1. manganese trifluoride (MnF3) (space group P6_322, #182), metal: Li: r²SCAN reduction limit V_red (vs. Li) 3.88 V, specific capacity for the first step of reduction by lithium 80 mAh/g